First-principles data

| Formula | Space group | Functional | Result |
|---|---|---|---|
| TaVW4 | P4/mmm | DFT-r2SCAN | E above hull 15 meV/atom; cohesive energy 7.51 eV atom⁻¹; DOS at the Fermi level 0.40 per eV per atom; γ_band 5.64 mJ/(mol K²); crystal density 17.03 g/cm3; ΔH_f (incl. SOC) -0.084 eV atom⁻¹ |
| Sc2SbO | Pmmn | DFT-r2SCAN | E above hull 45 meV/atom; cohesive energy 5.53 eV atom⁻¹; DOS at the Fermi level 0.40 per eV per atom; γ_band 3.80 mJ/(mol K²); crystal density 5.24 g/cm3; ΔH_f (incl. SOC) -2.167 eV atom⁻¹ |
| Sc3NbMn8 | P1 | DFT-r2SCAN | E above hull 22 meV/atom; cohesive energy 3.79 eV atom⁻¹; DOS at the Fermi level 0.85 per eV per atom; γ_band 24.1 mJ/(mol K²); crystal density 5.65 g/cm3 |
| SrPdRuO6 | P312 | DFT-r2SCAN | E above hull 42 meV/atom; cohesive energy 4.58 eV atom⁻¹; DOS at the Fermi level 0.32 per eV per atom; γ_band 6.75 mJ/(mol K²); crystal density 5.24 g/cm3 |
| Ti2FeCoRh2Al2 | P-4m2 | DFT-r2SCAN | E above hull 0.0 meV/atom; cohesive energy 5.39 eV atom⁻¹; DOS at the Fermi level 0.17 per eV per atom; γ_band 3.20 mJ/(mol K²); crystal density 7.43 g/cm3 |
| BaPd2SnP | P4/nmm | DFT-r2SCAN | E above hull 80 meV/atom; cohesive energy 4.16 eV atom⁻¹; DOS at the Fermi level 0.51 per eV per atom; γ_band 5.95 mJ/(mol K²); crystal density 7.73 g/cm3; ΔH_f (incl. SOC) -0.783 eV atom⁻¹ |
| La2IrPd3Sn4 | P-4m2 | DFT-r2SCAN | E above hull 29 meV/atom; cohesive energy 4.83 eV atom⁻¹; DOS at the Fermi level 0.54 per eV per atom; γ_band 12.6 mJ/(mol K²); crystal density 9.32 g/cm3; ΔH_f (incl. SOC) -0.794 eV atom⁻¹ |
| La5Mg2Al | I4/mmm | DFT-r2SCAN | E above hull 97 meV/atom; cohesive energy 3.43 eV atom⁻¹; DOS at the Fermi level 1.12 per eV per atom; γ_band 21.12 mJ/(mol K²); crystal density 5.06 g/cm3 |